Simulation summary

When HSiTh (Cmcm, orthorhombic) is calculated with DFT-r2SCAN, the minimum thorium–hydrogen bond distance d$_{min}$ is 2.42 Å and the nearest-neighbour Si–Si distance is 2.43 Å.
We ran DFT-r2SCAN on C$_3$N$_2$Zr$_6$ (C2/m, monoclinic) and found that its minimum zirconium–carbon bond distance d$_{min}$ is 2.22 Å and its minimum zirconium–nitrogen bond distance d$_{min}$ is 2.31 Å.